We ran r²SCAN on Sr₂PbNbO₆ [P2₁/c] (wavelength: 633, thickness: 10) and found that its contrast of the reflectance between polarisations at 633 nm is 0 points.